DFT results

- tetragonal NH₄Sb₄F₁₃ (I4̄): r2SCAN formation energy -2.1 eV/atom
- tetragonal ordered Mg₀.₂₅Cd₀.₅Hg₀.₂₅S (I4̄2m), biaxially strained by +0.5% in the (001) plane: HSE06 theoretical band gap 2.1 eV